MgRhCu (space group #74) | r2SCAN | CIELAB lightness L* 82 | CIELAB a* 1 | yellowness (b*) 2 | C* value in CIELAB color space 2
NbS₃-I (space group #2), n-type carriers | HSE06+SOC | thermoelectric power (TEP) at 300 K with doping of 1e+18 per cubic centimetre -506 μV/K | thermoelectric power (TEP) at 300 K with doping of 1e+19 per cubic centimetre -310 μV/K | thermoelectric power (TEP) at 300 K with doping of 1e+20 per cubic centimetre -135 μV/K | thermoelectric power (TEP) at 300 K with doping of 1e+21 per cubic centimetre -35 μV/K
Immm Ti3B4(001) on R-3m RbLaO2(0001) | r²SCAN+rVV10 with HSE06 band edges (remark: this method failed a lab check: a barrier's change between two metals on one substrate) | Φ_Bn 4.07 eV | Φ_Bp 0.677 eV
CaNi₂Si (space group #63) | r2SCAN | unscreened Drude ħω_p 4.50 eV | smallest principal value of unscreened ħω_p 1.57 eV | position of the lowest plasmon resonance 5.02 eV | −ε′/ε″ (633 nm) 0.13 | solar absorptance of an opaque sample 44 % | visible light transmission (VLT) through a 10 nm film 30 %
Ca5Al2P6 (space group Pbam), Ge on P's site, site 4h at 0.01 0.41 0.5 | r²SCAN with HSE06 band edges | PL FWHM (300 K, hole capture, initial charge -1) 0.27 eV
V₉Mo₂ (space group #12) | r2SCAN | C11 239 GPa | C12 176 GPa | C13 179 GPa | C22 253 GPa | C23 167 GPa | C33 237 GPa
Pm-3m SrHg(100) on P63mc ZnS(10-10) [4H polytype] | r²SCAN+rVV10 with HSE06 band edges (remark: this method failed a lab check: a barrier's change between two metals on one substrate) | Φ_Bn 1.23 eV | Φ_Bp 2.21 eV
NbMoN₂ (space group #26) | AM05 | atomic volume 10.3 Å³/atom
TiVAs₂ (space group #164) | r2SCAN | 3d-projected electron count per Ti site in the occupied bands 2.9 | titanium 3d band centre (filled states only, Fermi level at zero) -2.40 eV | 3d-projected electron count per V site in the occupied bands 3.9 | vanadium 3d band centre (filled states only, Fermi level at zero) -1.77 eV | 4s-projected electron count per As site in the occupied bands 1.6 | arsenic 4s band centre (filled states only, Fermi level at zero) -11.35 eV
BaMg₅As₄ (space group #164) | r²SCAN+SOC | depth of the split-off band below the valence-band maximum 0.28 eV | magnitude of the valence-band spin splitting 0.00 meV | valence-band linear Rashba/Dresselhaus spin-splitting coefficient 0.00 eV Å | spin-splitting energy ΔE (CB) 0.00 meV | conduction-band spin-splitting constant α 0.00 eV Å
Y₃AgPd₂Si₂Ge (space group #38) | r2SCAN | first-shell Ag bond distance (max.) 3.258 angstrom
Zr₅Sn₃S (space group #193) | r2SCAN | atomic volume 21.1 Å³/atom
WPd2Ag (space group P4/mmm) | r2SCAN | width of the energy range where the principal components of Re ε differ in sign 0.00 eV | interband ε_2 averaged over 800–2500 nm 40
In₂Ga₃BP₆ (space group #25) | GFN1-xTB (tight binding) | lowest zone-centre optic mode frequency (negative when imaginary) 42.72 cm-1
Ge₁₋ₓCₓ (x = 0.027) (space group #227), chemically disordered alloy | r2SCAN | average Ge–Ge nearest-neighbor distance 2.45 angstrom | mean Ge–C NN distance 2.11 angstrom
LiCa₂InGe₂(100) surface (space group #62), Li (out of LiCa) termination above Ca (out of LiCa) and CaIn | r2SCAN | workfunction 2.47 eV
CoNiCu (space group #156) | PBEsol | density of states within about 0.2 eV of the Fermi energy 1.047 states/eV per atom | mean Fermi velocity ⟨v_F⟩ 3.052 10⁵ m/s | degree of spin polarisation around E_F -67.20 % | Hill-averaged shear modulus G_H 92.92 GPa | Young's modulus (Voigt–Reuss–Hill average) 242.7 GPa | C11 372.4 GPa
Cs₃Rh₂Br₉ (space group #194) | r²SCAN+rVV10 | mean Cs Bader volume 36.3 Å^3 | mean Rh Bader volume 14.5 Å^3 | mean Br Bader volume 34.1 Å^3
C₇H₇IN₂O (space group #2) | LDA (remark: doubtful) | reciprocal of the direction-averaged inverse hole effective mass 2.930 m₀
Ir₂ZnTe (space group #129) | r2SCAN | shear modulus μ 33 GPa | Young's modulus of elasticity 78 GPa
Mg₄IrCu (space group #97), under 10 GPa pressure | r2SCAN | volume strain ε_V -10.24 %
IrSF (space group #156) | PBEsol+D3(BJ)-ATM+SOC | formation energy from the elements -0.80 eV atom⁻¹
C₂₂H₂₂CuN₈O₄ (space group #2) | r²SCAN+rVV10 | Cu-site V_zz 3.15 ×10²¹ V/m² | quadrupole asymmetry parameter for copper 0.82 | abs(C_Q) for Cu 16.7 MHz | position of the highest-frequency peak in the copper NQR spectrum 9.27 MHz
L21 ScCu₂Ga | r2SCAN | interband part of Im ε(ω) at a photon energy of 3 eV 11 | interband part of Im ε(ω) at a photon energy of 5 eV 10
Y₂NBr₂Cl (space group #12) | r²SCAN+rVV10 | vibrational Helmholtz energy A_vib at 50 K 38 meV atom⁻¹ | vibrational Helmholtz energy A_vib at 100 K 34 meV atom⁻¹ | vibrational Helmholtz energy A_vib at 200 K 16 meV atom⁻¹ | vibrational Helmholtz energy A_vib at 298 K -12 meV atom⁻¹ | vibrational Helmholtz energy A_vib at 600 K -139 meV atom⁻¹ | vibrational Helmholtz energy A_vib at 1000 K -365 meV atom⁻¹
Ba₂HfO₄(001) surface (space group #139), O termination above Ba, from the bulk band edges | r2SCAN | VBM depth below vacuum 3.85 eV
BeTe (space group #216), at the r2SCAN geometry | HSE06 with spin-orbit coupling | computed smallest direct gap 4.12 eV [expt.: smallest direct gap 4.2 eV]
VPt₆Al (space group #123) | r2SCAN | mean V Bader volume 9.0 Å^3 | mean Pt Bader volume 17.3 Å^3 | mean Al Bader volume 5.3 Å^3
Sr₃Zn₄ (space group #71) | r2SCAN | reflectance at 450 nm 63 % | reflectance at 550 nm 66 % | reflectance at 633 nm 71 % | reflectance at 650 nm 71 %
Pd₂AuGaSn (space group #156) | r2SCAN | formation energy from the elements -0.32 eV atom⁻¹
Ti2MoAl2 (space group C2/m) | r2SCAN | CIELAB lightness L* 80 | CIELAB a* 1 | yellowness (b*) 2 | C* value in CIELAB color space 2
B2 ThSb | r²SCAN+rVV10 | magnetic moment 0.34 μB/atom